{"compound": "ordered Hf2.5Zr2.5Sn3", "space_group": "#38", "method": "r2SCAN", "E_hull [meV atom⁻¹]": 0.0, "cohesion energy [eV/atom]": 5.53, "total density of states (TDOS) at E_F [per eV per atom]": 0.48, "γ_band [mJ/(mol K²)]": 9.04, "theoretical density [g/cm3]": 9.59, "ΔE_f with SOC [eV/atom]": -0.547}
{"compound": "Mg5Pd4Al", "space_group": "#123", "method": "r2SCAN", "E_hull [meV atom⁻¹]": 94, "cohesion energy [eV/atom]": 3.44, "total density of states (TDOS) at E_F [per eV per atom]": 0.31, "γ_band [mJ/(mol K²)]": 7.4, "theoretical density [g/cm3]": 5.86}
{"compound": "Hf2Ni2Ga", "space_group": "#127", "method": "r2SCAN", "E_hull [meV atom⁻¹]": 33, "cohesion energy [eV/atom]": 5.54, "total density of states (TDOS) at E_F [per eV per atom]": 0.56, "γ_band [mJ/(mol K²)]": 6.55, "theoretical density [g/cm3]": 11.54, "ΔE_f with SOC [eV/atom]": -0.574}
{"compound": "Mg5Au4In", "space_group": "P4/mmm", "method": "r2SCAN", "E_hull [meV atom⁻¹]": 20, "cohesion energy [eV/atom]": 2.98, "total density of states (TDOS) at E_F [per eV per atom]": 0.27, "γ_band [mJ/(mol K²)]": 6.3, "theoretical density [g/cm3]": 9.16, "ΔE_f with SOC [eV/atom]": -0.526}
{"compound": "Sc2Ni3RhSi4", "space_group": "#115", "method": "r2SCAN", "E_hull [meV atom⁻¹]": 0.0, "cohesion energy [eV/atom]": 5.49, "total density of states (TDOS) at E_F [per eV per atom]": 0.40, "γ_band [mJ/(mol K²)]": 9.4, "theoretical density [g/cm3]": 5.72}
{"compound": "Sr5Mg4In4", "space_group": "#87", "method": "r2SCAN", "E_hull [meV atom⁻¹]": 37, "cohesion energy [eV/atom]": 2.32, "total density of states (TDOS) at E_F [per eV per atom]": 0.67, "γ_band [mJ/(mol K²)]": 20.5, "theoretical density [g/cm3]": 3.94}
{"compound": "CoNi2Pt", "space_group": "#119", "method": "r2SCAN", "E_hull [meV atom⁻¹]": 19, "cohesion energy [eV/atom]": 5.01, "total density of states (TDOS) at E_F [per eV per atom]": 1.01, "γ_band [mJ/(mol K²)]": 9.52, "theoretical density [g/cm3]": 12.9, "ΔE_f with SOC [eV/atom]": -0.082}
{"compound": "Sr2Pt4AuSb3", "space_group": "#115", "method": "r2SCAN", "E_hull [meV atom⁻¹]": 1, "cohesion energy [eV/atom]": 4.53, "total density of states (TDOS) at E_F [per eV per atom]": 0.38, "γ_band [mJ/(mol K²)]": 8.9, "theoretical density [g/cm3]": 11.04, "ΔE_f with SOC [eV/atom]": -0.764}
{"compound": "Y2CuZn", "space_group": "#123", "method": "r2SCAN", "E_hull [meV atom⁻¹]": 13, "cohesion energy [eV/atom]": 3.70, "total density of states (TDOS) at E_F [per eV per atom]": 0.70, "γ_band [mJ/(mol K²)]": 6.64, "theoretical density [g/cm3]": 5.87}
{"compound": "YZrTaN3", "space_group": "#11", "method": "r2SCAN", "E_hull [meV atom⁻¹]": 49, "cohesion energy [eV/atom]": 7.08, "total density of states (TDOS) at E_F [per eV per atom]": 0.26, "γ_band [mJ/(mol K²)]": 3.60, "theoretical density [g/cm3]": 9.02, "ΔE_f with SOC [eV/atom]": -1.718}
{"compound": "Na4Mn3US8", "space_group": "#166", "method": "r2SCAN", "E_hull [meV atom⁻¹]": 29, "cohesion energy [eV/atom]": 4.03, "total density of states (TDOS) at E_F [per eV per atom]": 0.15, "γ_band [mJ/(mol K²)]": 5.8, "theoretical density [g/cm3]": 3.89, "ΔE_f with SOC [eV/atom]": -1.347}
{"compound": "Cs2URe3O12", "space_group": "#166", "method": "r2SCAN+U", "E_hull [meV atom⁻¹]": 96, "total density of states (TDOS) at E_F [per eV per atom]": 0.33, "γ_band [mJ/(mol K²)]": 14.0, "theoretical density [g/cm3]": 7.31, "DOS at the Fermi level (SOC included) [per eV per atom]": 0.36}
{"compound": "HfZr4O", "space_group": "#15", "method": "r2SCAN", "E_hull [meV atom⁻¹]": 24, "cohesion energy [eV/atom]": 6.33, "total density of states (TDOS) at E_F [per eV per atom]": 0.49, "γ_band [mJ/(mol K²)]": 6.90, "theoretical density [g/cm3]": 7.85, "ΔE_f with SOC [eV/atom]": -0.999}
{"compound": "Cu2AuAlS4", "space_group": "I-42m", "method": "r2SCAN", "E_hull [meV atom⁻¹]": 99, "cohesion energy [eV/atom]": 3.82, "total density of states (TDOS) at E_F [per eV per atom]": 0.78, "γ_band [mJ/(mol K²)]": 14.72, "theoretical density [g/cm3]": 5.23, "ΔE_f with SOC [eV/atom]": -0.498}
{"compound": "ScGa2Al6", "space_group": "#12", "method": "r2SCAN", "E_hull [meV atom⁻¹]": 99, "cohesion energy [eV/atom]": 3.60, "total density of states (TDOS) at E_F [per eV per atom]": 0.44, "γ_band [mJ/(mol K²)]": 9.27, "theoretical density [g/cm3]": 3.81}
{"compound": "ScZrSi", "space_group": "P4/nmm", "method": "r2SCAN", "E_hull [meV atom⁻¹]": 109, "cohesion energy [eV/atom]": 5.46, "total density of states (TDOS) at E_F [per eV per atom]": 0.64, "γ_band [mJ/(mol K²)]": 4.53, "theoretical density [g/cm3]": 4.43}
{"compound": "Ca8GaAl2", "space_group": "#12", "method": "r2SCAN", "E_hull [meV atom⁻¹]": 4, "cohesion energy [eV/atom]": 2.66, "total density of states (TDOS) at E_F [per eV per atom]": 0.29, "γ_band [mJ/(mol K²)]": 7.5, "theoretical density [g/cm3]": 2.11}
{"compound": "ScHfInGa", "space_group": "#99", "method": "r2SCAN", "E_hull [meV atom⁻¹]": 108, "cohesion energy [eV/atom]": 4.38, "total density of states (TDOS) at E_F [per eV per atom]": 0.68, "γ_band [mJ/(mol K²)]": 6.40, "theoretical density [g/cm3]": 8.47, "ΔE_f with SOC [eV/atom]": -0.474}
{"compound": "MgCoNiGa", "space_group": "#216", "method": "r2SCAN", "E_hull [meV atom⁻¹]": 94, "cohesion energy [eV/atom]": 3.68, "total density of states (TDOS) at E_F [per eV per atom]": 0.29, "γ_band [mJ/(mol K²)]": 2.76, "theoretical density [g/cm3]": 6.98}
{"compound": "Zr2Rh3Ge", "space_group": "#194", "method": "r2SCAN", "E_hull [meV atom⁻¹]": 99, "cohesion energy [eV/atom]": 6.10, "total density of states (TDOS) at E_F [per eV per atom]": 0.60, "γ_band [mJ/(mol K²)]": 8.40, "theoretical density [g/cm3]": 9.59}
{"compound": "In2Te", "space_group": "#164", "method": "r2SCAN+rVV10", "E_hull [meV atom⁻¹]": 24, "cohesion energy [eV/atom]": 2.87, "total density of states (TDOS) at E_F [per eV per atom]": 0.32, "γ_band [mJ/(mol K²)]": 2.25, "theoretical density [g/cm3]": 6.56, "ΔE_f with SOC [eV/atom]": -0.263, "observed": "In2Te (phase not stated): density = 6.47 g/cm³, formation enthalpy = -19.1 kcal/mol (298 K)"}
{"compound": "Ti3Ir2CuGa2Al", "space_group": "Amm2", "method": "r2SCAN", "E_hull [meV atom⁻¹]": 6, "cohesion energy [eV/atom]": 5.34, "total density of states (TDOS) at E_F [per eV per atom]": 0.23, "γ_band [mJ/(mol K²)]": 4.86, "theoretical density [g/cm3]": 9.48, "ΔE_f with SOC [eV/atom]": -0.732}
{"compound": "Ca3Al2Sn3", "space_group": "#62", "method": "r2SCAN", "E_hull [meV atom⁻¹]": 0.0, "cohesion energy [eV/atom]": 3.47, "total density of states (TDOS) at E_F [per eV per atom]": 0.06, "γ_band [mJ/(mol K²)]": 1.04, "theoretical density [g/cm3]": 4.09, "ΔE_f with SOC [eV/atom]": -0.567}
{"compound": "NiRuIr3", "space_group": "#11", "method": "r2SCAN", "E_hull [meV atom⁻¹]": 83, "cohesion energy [eV/atom]": 6.42, "total density of states (TDOS) at E_F [per eV per atom]": 1.19, "γ_band [mJ/(mol K²)]": 14.05, "theoretical density [g/cm3]": 18.18, "ΔE_f with SOC [eV/atom]": 0.038}
{"compound": "Fe5Co", "space_group": "P-1", "method": "r2SCAN", "E_hull [meV atom⁻¹]": 21, "cohesion energy [eV/atom]": 4.74, "total density of states (TDOS) at E_F [per eV per atom]": 0.53, "γ_band [mJ/(mol K²)]": 7.56, "theoretical density [g/cm3]": 8.11}
{"compound": "SrZr2N3", "space_group": "#71", "method": "r2SCAN", "E_hull [meV atom⁻¹]": 59, "cohesion energy [eV/atom]": 6.23, "total density of states (TDOS) at E_F [per eV per atom]": 0.36, "γ_band [mJ/(mol K²)]": 5.10, "theoretical density [g/cm3]": 5.73}
{"compound": "Sc5HfPd6", "space_group": "#71", "method": "r2SCAN", "E_hull [meV atom⁻¹]": 12, "cohesion energy [eV/atom]": 5.12, "total density of states (TDOS) at E_F [per eV per atom]": 0.68, "γ_band [mJ/(mol K²)]": 19.2, "theoretical density [g/cm3]": 8.01, "ΔE_f with SOC [eV/atom]": -0.858}
{"compound": "Fe6CoIr", "space_group": "Cmmm", "method": "r2SCAN", "E_hull [meV atom⁻¹]": 4, "cohesion energy [eV/atom]": 5.13, "total density of states (TDOS) at E_F [per eV per atom]": 0.30, "γ_band [mJ/(mol K²)]": 5.76, "theoretical density [g/cm3]": 10.03, "ΔE_f with SOC [eV/atom]": -0.146}
{"compound": "Sr2CaAlO", "space_group": "#123", "method": "r2SCAN+rVV10", "E_hull [meV atom⁻¹]": 74, "cohesion energy [eV/atom]": 3.88, "total density of states (TDOS) at E_F [per eV per atom]": 0.36, "γ_band [mJ/(mol K²)]": 4.30, "theoretical density [g/cm3]": 3.34}
{"compound": "FrAuTl2", "space_group": "#63", "method": "r2SCAN", "E_hull [meV atom⁻¹]": 2, "total density of states (TDOS) at E_F [per eV per atom]": 0.67, "γ_band [mJ/(mol K²)]": 6.28, "theoretical density [g/cm3]": 9.67, "ΔE_f with SOC [eV/atom]": -0.178}
{"compound": "NiIr3", "space_group": "R-3m", "method": "r2SCAN", "E_hull [meV atom⁻¹]": 32, "cohesion energy [eV/atom]": 6.48, "total density of states (TDOS) at E_F [per eV per atom]": 0.99, "γ_band [mJ/(mol K²)]": 9.32, "theoretical density [g/cm3]": 19.61, "ΔE_f with SOC [eV/atom]": 0.015}
{"compound": "ordered CaIr2Ge1.5Si0.5", "space_group": "#115", "method": "r2SCAN", "E_hull [meV atom⁻¹]": 61, "cohesion energy [eV/atom]": 5.65, "total density of states (TDOS) at E_F [per eV per atom]": 0.40, "γ_band [mJ/(mol K²)]": 4.65, "theoretical density [g/cm3]": 10.28, "ΔE_f with SOC [eV/atom]": -0.734}